Rh₄GeAs₃ (space group #6) / r2SCAN / mean interband ε″ (800–2500 nm): 21
CoIr4 (space group R-3m) / r2SCAN / shear modulus μ: 204 GPa / Young's modulus E: 508 GPa
SrSi2O5 (space group Cmce) / r2SCAN / 1D u_rms(Sr) at 298 K: 0.079 angstrom / 1D u_rms(Si) at 298 K: 0.057 angstrom / 1D u_rms(O) at 298 K: 0.068 angstrom
GdScCu2O2Te2 (space group P4mm) / TASK / maximum local spin moment: 6.748 Bohr magnetons
CsSnS₃ (space group #2) / r2SCAN+rVV10 / average Bader charge of Cs: 0.83 e / average Bader charge of Sn: 1.63 e / average Bader charge of S: -0.82 e
glassy Mo₇₇Fe₂₃ (at.%) / r2SCAN (remark: a learned potential made the glass; some cells are partly ordered) / cv (harmonic, 500 K): 0.281 J g⁻¹ K⁻¹ / cv (harmonic, 600 K): 0.283 J g⁻¹ K⁻¹
ordered InAs₀.₄Sb₀.₆ (space group #44), -1.5% (001) biaxial strain / LDA / strain energy Es: 3.087 meV/atom / half-trace of the in-plane stress tensor (compression negative): -1.077 GPa
Mo₂(PO₄)(P₂O₇) (space group #5) / r2SCAN+U / formation energy relative to the convex hull: 20 meV/atom / density ρ: 3.54 g/cc
C₁₂H₁₈Au₂CuN₆ (space group #4) / r2SCAN+rVV10 / magnitude of the Cu spin magnetic moment with spin-orbit coupling: 0.62 Bohr magnetons
Cu₂HgGeTe₂Se₂ (space group #5) / r2SCAN + SOC (remark: The undoped crystal's own electrons and holes change the coefficient by 10 μV/K or more up to 10¹⁹ per cm³ at 300 K, up to 10²⁰ at 600 K and up to 10²⁰ at 900 K, and the second set's often at heavier doping and lower temperature too. Those values, of which some even have their sign reversed, hang on the overlap, and on giving electrons and holes the same relaxation time. r2SCAN can close a real gap. HSE06 gives these bands a gap of 0.34 eV) / intrinsic conductivity per unit relaxation time (σ/τ) at room temperature: 1.6 ×10¹⁸ per Ω m s / intrinsic conductivity per unit relaxation time (σ/τ) at T = 600 K: 3.9 ×10¹⁸ per Ω m s / intrinsic conductivity per unit relaxation time (σ/τ) at T = 900 K: 7.2 ×10¹⁸ per Ω m s
2D heterostructure PtSeS/WSTe / r2SCAN+rVV10 (remark: unreliable, as it has next to no gap) / adhesion energy: 16.9 meV Å⁻² / separation between the two sheets: 3.61 angstrom
ScPd₅Au₂ (space group #55) / r2SCAN / calculated electronic band gap: 0.00 eV
La₂Co₁₂P₇ (space group #174) / r2SCAN / ΔHf: -0.65 eV per atom
CsZr2(AsO4)3 (space group R-3c) / r2SCAN (remark: without LO-TO splitting) / maximum zone-center phonon frequency (no LO-TO splitting): 1005 1/cm
Ta₅MoPt₂ (space group #115) / EAM (force field) / B0: 197 GPa
La2CeBr6 (space group C2/m) / r2SCAN+rVV10 / μ_0M_s: 0.16 T
MgPtBi (space group #216) / r2SCAN+rVV10 / B0: 96 GPa
Ni₆CuZnN₂ (space group #221) / PBEsol / average volume per atom: 10.1 Å^3/atom
Cs₂LaNpS₄ (space group #164) / r2SCAN+rVV10 / magnitude of the Np spin magnetic moment with spin-orbit coupling: 3.53 Bohr magnetons / total spin mag. moment incl. SO coupling: 3.88 μB per formula unit
PdSi₃P₂ (space group #1) / r2SCAN (remark: signs depend on the cell's orientation) / piezoelectric coefficient e11: 0.06 C m⁻² / piezoelectric coefficient e12: 0.02 C m⁻² / piezoelectric coefficient e13: 0.01 C m⁻² / piezoelectric coefficient e14: -0.05 C m⁻² / piezoelectric coefficient e15: 0.05 C m⁻² / piezoelectric coefficient e16: -0.19 C m⁻²
Ce2SiCl2 (space group R-3m) / r2SCAN+rVV10 / formation energy relative to the convex hull: 19 meV/atom / E_coh: 5.01 eV per atom / density ρ: 4.27 g/cc
CaAl₃Ge (space group #107) / r2SCAN / g(EF): 0.50 per eV per atom
Ca2RhCu (space group Amm2) / r2SCAN / absorptive part of the interband relative permittivity at 0.5 eV: 72 / absorptive part of the interband relative permittivity at 0.75 eV: 36 / absorptive part of the interband relative permittivity at 1 eV: 28 / absorptive part of the interband relative permittivity at 1.25 eV: 20 / absorptive part of the interband relative permittivity at 1.5 eV: 19 / absorptive part of the interband relative permittivity at 2 eV: 14
MgRh₄Zn₂Al (space group #123) / r2SCAN / color coordinate L*: 76 / CIE a*: 0.00 / b*: -1 / C*ab: 1